{"formula": "Y4Zr3O12", "sg": "P-1", "xc": "r²SCAN", "LTC in the direction of easiest heat flow at 300 K from the phonon Boltzmann equation at the r2SCAN level [W m⁻¹ K⁻¹]": 7.34}
{"formula": "Ag2BeSiS4", "sg": "I-4", "xc": "r²SCAN", "LTC in the direction of easiest heat flow at 300 K from the phonon Boltzmann equation at the r2SCAN level [W m⁻¹ K⁻¹]": 1.52}
{"formula": "Na2PdC2", "sg": "P-3m1", "xc": "r²SCAN", "LTC in the direction of easiest heat flow at 300 K from the phonon Boltzmann equation at the r2SCAN level [W m⁻¹ K⁻¹]": 13.18}
{"formula": "Cs2PbGe", "sg": "C2", "case": "temperature: 300", "xc": "r²SCAN+rVV10", "LTC in the direction of easiest heat flow at 300 K from the phonon Boltzmann equation at the r2SCAN level [W m⁻¹ K⁻¹]": 0.23, "isotope-pure κ_ph at T = 300 K, averaged over directions (BTE, r2SCAN) [W m⁻¹ K⁻¹]": 0.21, "r2SCAN BTE 4ph share of heat-carrying phonon scattering at T = 300 K [%]": 13.4, "Λ_50 at 300 K (phonon BTE, r2SCAN) [nm]": 11.5, "aa component of the lattice thermal conductivity tensor at 300 K (BTE with r2SCAN force constants) [W m⁻¹ K⁻¹]": 0.19, "component of the lattice thermal conductivity tensor along b at 300 K (DFT-r2SCAN, BTE) [W m⁻¹ K⁻¹]": 0.21}
{"formula": "Ca6ZrSe8", "sg": "Fm-3m", "xc": "r²SCAN", "LTC in the direction of easiest heat flow at 300 K from the phonon Boltzmann equation at the r2SCAN level [W m⁻¹ K⁻¹]": 4.08}
{"formula": "BaMg2Ga2N4", "sg": "P4/m", "case": "temperature: 300, grain: 20", "xc": "r²SCAN", "LTC in the direction of easiest heat flow at 300 K from the phonon Boltzmann equation at the r2SCAN level [W m⁻¹ K⁻¹]": 12.32, "isotope-pure κ_ph at T = 300 K, averaged over directions (BTE, r2SCAN) [W m⁻¹ K⁻¹]": 7.97, "r2SCAN BTE 4ph share of heat-carrying phonon scattering at T = 300 K [%]": 5.1, "Λ_50 at 300 K (phonon BTE, r2SCAN) [nm]": 55.6, "aa component of the lattice thermal conductivity tensor at 300 K (BTE with r2SCAN force constants) [W m⁻¹ K⁻¹]": 5.57, "component of the lattice thermal conductivity tensor along b at 300 K (DFT-r2SCAN, BTE) [W m⁻¹ K⁻¹]": 5.57}
{"formula": "Cd4SnAs2Se3", "sg": "I-4m2", "case": "temperature: 300", "xc": "r²SCAN", "LTC in the direction of easiest heat flow at 300 K from the phonon Boltzmann equation at the r2SCAN level [W m⁻¹ K⁻¹]": 5.87, "isotope-pure κ_ph at T = 300 K, averaged over directions (BTE, r2SCAN) [W m⁻¹ K⁻¹]": 5.41, "4-phonon to total scattering rate ratio τ_4ph⁻¹/τ_tot⁻¹ for heat-carrying modes at 300 K (r2SCAN) [%]": 31, "Λ_50 at 300 K (phonon BTE, r2SCAN) [nm]": 142.3, "aa component of the lattice thermal conductivity tensor at 300 K (BTE with r2SCAN force constants) [W m⁻¹ K⁻¹]": 5.87, "component of the lattice thermal conductivity tensor along b at 300 K (DFT-r2SCAN, BTE) [W m⁻¹ K⁻¹]": 5.87}
{"formula": "magnesium germanium phosphide (MgGeP2)", "sg": "I-42d", "case": "temperature: 300", "xc": "r²SCAN", "LTC in the direction of easiest heat flow at 300 K from the phonon Boltzmann equation at the r2SCAN level [W m⁻¹ K⁻¹]": 25.84, "isotope-pure κ_ph at T = 300 K, averaged over directions (BTE, r2SCAN) [W m⁻¹ K⁻¹]": 24.98, "r2SCAN BTE 4ph share of heat-carrying phonon scattering at T = 300 K [%]": 6.4, "Λ_50 at 300 K (phonon BTE, r2SCAN) [nm]": 198.5, "aa component of the lattice thermal conductivity tensor at 300 K (BTE with r2SCAN force constants) [W m⁻¹ K⁻¹]": 22.56, "component of the lattice thermal conductivity tensor along b at 300 K (DFT-r2SCAN, BTE) [W m⁻¹ K⁻¹]": 22.56}
{"formula": "calcium pyrotantalate (Ca2Ta2O7)", "sg": "P2_1", "case": "temperature: 300", "xc": "r²SCAN", "LTC in the direction of easiest heat flow at 300 K from the phonon Boltzmann equation at the r2SCAN level [W m⁻¹ K⁻¹]": 3.08, "isotope-pure κ_ph at T = 300 K, averaged over directions (BTE, r2SCAN) [W m⁻¹ K⁻¹]": 2.41, "r2SCAN BTE 4ph share of heat-carrying phonon scattering at T = 300 K [%]": 5.5, "Λ_50 at 300 K (phonon BTE, r2SCAN) [nm]": 18.8, "aa component of the lattice thermal conductivity tensor at 300 K (BTE with r2SCAN force constants) [W m⁻¹ K⁻¹]": 3.08, "component of the lattice thermal conductivity tensor along b at 300 K (DFT-r2SCAN, BTE) [W m⁻¹ K⁻¹]": 2.43}
{"formula": "Ge3SiO8", "sg": "Cmmm", "case": "temperature: 300", "xc": "r²SCAN", "LTC in the direction of easiest heat flow at 300 K from the phonon Boltzmann equation at the r2SCAN level [W m⁻¹ K⁻¹]": 47.54, "isotope-pure κ_ph at T = 300 K, averaged over directions (BTE, r2SCAN) [W m⁻¹ K⁻¹]": 41.23, "r2SCAN BTE 4ph share of heat-carrying phonon scattering at T = 300 K [%]": 2.3, "Λ_50 at 300 K (phonon BTE, r2SCAN) [nm]": 72.0, "aa component of the lattice thermal conductivity tensor at 300 K (BTE with r2SCAN force constants) [W m⁻¹ K⁻¹]": 37.02, "component of the lattice thermal conductivity tensor along b at 300 K (DFT-r2SCAN, BTE) [W m⁻¹ K⁻¹]": 33.59}
{"formula": "MoTeS", "sg": "P-3m1", "xc": "r²SCAN+D4", "LTC in the direction of easiest heat flow at 300 K from the phonon Boltzmann equation at the r2SCAN level [W m⁻¹ K⁻¹]": 43.10}
{"formula": "ThPo2", "sg": "P-3m1", "case": "temperature: 300", "xc": "r²SCAN+rVV10", "LTC in the direction of easiest heat flow at 300 K from the phonon Boltzmann equation at the r2SCAN level [W m⁻¹ K⁻¹]": 4.22, "isotope-pure κ_ph at T = 300 K, averaged over directions (BTE, r2SCAN) [W m⁻¹ K⁻¹]": 3.16, "r2SCAN BTE 4ph share of heat-carrying phonon scattering at T = 300 K [%]": 12.8, "Λ_50 at 300 K (phonon BTE, r2SCAN) [nm]": 45.1, "aa component of the lattice thermal conductivity tensor at 300 K (BTE with r2SCAN force constants) [W m⁻¹ K⁻¹]": 4.22, "component of the lattice thermal conductivity tensor along b at 300 K (DFT-r2SCAN, BTE) [W m⁻¹ K⁻¹]": 4.22}
{"formula": "TiSn9O20", "sg": "C2/m", "xc": "r²SCAN", "LTC in the direction of easiest heat flow at 300 K from the phonon Boltzmann equation at the r2SCAN level [W m⁻¹ K⁻¹]": 28.09}
{"formula": "chalcopyrite CdSiSb2", "xc": "r²SCAN+rVV10", "LTC in the direction of easiest heat flow at 300 K from the phonon Boltzmann equation at the r2SCAN level [W m⁻¹ K⁻¹]": 6.05}
{"formula": "Mg2MoO4", "sg": "Fd-3m", "case": "temperature: 300", "xc": "r²SCAN", "remark": "without scattering by spins", "LTC in the direction of easiest heat flow at 300 K from the phonon Boltzmann equation at the r2SCAN level [W m⁻¹ K⁻¹]": 12.78, "isotope-pure κ_ph at T = 300 K, averaged over directions (BTE, r2SCAN) [W m⁻¹ K⁻¹]": 13.14, "aa component of the lattice thermal conductivity tensor at 300 K (BTE with r2SCAN force constants) [W m⁻¹ K⁻¹]": 12.78, "component of the lattice thermal conductivity tensor along b at 300 K (DFT-r2SCAN, BTE) [W m⁻¹ K⁻¹]": 12.78, "lattice thermal conductivity κ_L in the c direction at 300 K from the phonon BTE with the r2SCAN functional [W m⁻¹ K⁻¹]": 12.78}
{"formula": "Li2V3Se4", "sg": "P-3m1", "case": "temperature: 300", "xc": "r²SCAN", "remark": "without scattering by spins", "LTC in the direction of easiest heat flow at 300 K from the phonon Boltzmann equation at the r2SCAN level [W m⁻¹ K⁻¹]": 8.02, "isotope-pure κ_ph at T = 300 K, averaged over directions (BTE, r2SCAN) [W m⁻¹ K⁻¹]": 7.67, "aa component of the lattice thermal conductivity tensor at 300 K (BTE with r2SCAN force constants) [W m⁻¹ K⁻¹]": 8.02, "component of the lattice thermal conductivity tensor along b at 300 K (DFT-r2SCAN, BTE) [W m⁻¹ K⁻¹]": 8.02, "lattice thermal conductivity κ_L in the c direction at 300 K from the phonon BTE with the r2SCAN functional [W m⁻¹ K⁻¹]": 6.12}
{"formula": "Cs2Cd3Te4", "sg": "Ibam", "case": "temperature: 300", "xc": "r²SCAN+rVV10", "LTC in the direction of easiest heat flow at 300 K from the phonon Boltzmann equation at the r2SCAN level [W m⁻¹ K⁻¹]": 0.58, "isotope-pure κ_ph at T = 300 K, averaged over directions (BTE, r2SCAN) [W m⁻¹ K⁻¹]": 0.53, "r2SCAN BTE 4ph share of heat-carrying phonon scattering at T = 300 K [%]": 14.8, "Λ_50 at 300 K (phonon BTE, r2SCAN) [nm]": 11.9, "aa component of the lattice thermal conductivity tensor at 300 K (BTE with r2SCAN force constants) [W m⁻¹ K⁻¹]": 0.56, "component of the lattice thermal conductivity tensor along b at 300 K (DFT-r2SCAN, BTE) [W m⁻¹ K⁻¹]": 0.58}
{"formula": "ZrPtSn", "sg": "F-43m", "case": "temperature: 300", "xc": "r²SCAN", "LTC in the direction of easiest heat flow at 300 K from the phonon Boltzmann equation at the r2SCAN level [W m⁻¹ K⁻¹]": 16.74, "isotope-pure κ_ph at T = 300 K, averaged over directions (BTE, r2SCAN) [W m⁻¹ K⁻¹]": 17.66, "r2SCAN BTE 4ph share of heat-carrying phonon scattering at T = 300 K [%]": 5.2, "Λ_50 at 300 K (phonon BTE, r2SCAN) [nm]": 62.6, "aa component of the lattice thermal conductivity tensor at 300 K (BTE with r2SCAN force constants) [W m⁻¹ K⁻¹]": 16.74, "component of the lattice thermal conductivity tensor along b at 300 K (DFT-r2SCAN, BTE) [W m⁻¹ K⁻¹]": 16.74}
{"formula": "RhAs2", "sg": "P21/c", "xc": "r²SCAN", "LTC in the direction of easiest heat flow at 300 K from the phonon Boltzmann equation at the r2SCAN level [W m⁻¹ K⁻¹]": 30.58}
{"formula": "ilmenite-type lithium metaarsenate", "xc": "r²SCAN", "LTC in the direction of easiest heat flow at 300 K from the phonon Boltzmann equation at the r2SCAN level [W m⁻¹ K⁻¹]": 28.57, "κ_L(isotopically pure)/κ_L(natural) − 1 (r2SCAN, 300 K) [%]": 0.5}
{"formula": "pyrochlore yttrium pyrogermanate", "sg": "Fd-3m", "xc": "r²SCAN", "LTC in the direction of easiest heat flow at 300 K from the phonon Boltzmann equation at the r2SCAN level [W m⁻¹ K⁻¹]": 7.80}
{"formula": "Mg2TeSe", "sg": "R3m", "xc": "r²SCAN+rVV10", "LTC in the direction of easiest heat flow at 300 K from the phonon Boltzmann equation at the r2SCAN level [W m⁻¹ K⁻¹]": 12.97}
{"formula": "Sr3ThSe7", "sg": "Imm2", "xc": "r²SCAN+rVV10", "LTC in the direction of easiest heat flow at 300 K from the phonon Boltzmann equation at the r2SCAN level [W m⁻¹ K⁻¹]": 1.39}
{"formula": "LiPN2", "sg": "I-42d", "xc": "r²SCAN", "LTC in the direction of easiest heat flow at 300 K from the phonon Boltzmann equation at the r2SCAN level [W m⁻¹ K⁻¹]": 46.84}
{"formula": "BeSnP2", "sg": "I-42d", "xc": "r²SCAN+rVV10", "LTC in the direction of easiest heat flow at 300 K from the phonon Boltzmann equation at the r2SCAN level [W m⁻¹ K⁻¹]": 36.59}
{"formula": "Zr2N2S", "sg": "P6_3/mmc", "xc": "r²SCAN", "LTC in the direction of easiest heat flow at 300 K from the phonon Boltzmann equation at the r2SCAN level [W m⁻¹ K⁻¹]": 22.34}
{"formula": "spinel ZnSc2O4", "xc": "r²SCAN", "LTC in the direction of easiest heat flow at 300 K from the phonon Boltzmann equation at the r2SCAN level [W m⁻¹ K⁻¹]": 15.25}
{"formula": "MgBe2As2", "sg": "P-3m1", "xc": "r²SCAN", "LTC in the direction of easiest heat flow at 300 K from the phonon Boltzmann equation at the r2SCAN level [W m⁻¹ K⁻¹]": 13.44, "κ_L(isotopically pure)/κ_L(natural) − 1 (r2SCAN, 300 K) [%]": 1.0}
{"formula": "TmGaO3", "sg": "P6_3cm", "xc": "r²SCAN", "LTC in the direction of easiest heat flow at 300 K from the phonon Boltzmann equation at the r2SCAN level [W m⁻¹ K⁻¹]": 17.91}
{"formula": "Sr3MoN4", "sg": "C2/c", "xc": "r²SCAN", "LTC in the direction of easiest heat flow at 300 K from the phonon Boltzmann equation at the r2SCAN level [W m⁻¹ K⁻¹]": 2.08}
{"formula": "russellite BWO", "xc": "r²SCAN", "LTC in the direction of easiest heat flow at 300 K from the phonon Boltzmann equation at the r2SCAN level [W m⁻¹ K⁻¹]": 2.42}
{"formula": "Mg4CdTe5", "sg": "P3m1", "xc": "r²SCAN", "LTC in the direction of easiest heat flow at 300 K from the phonon Boltzmann equation at the r2SCAN level [W m⁻¹ K⁻¹]": 7.73}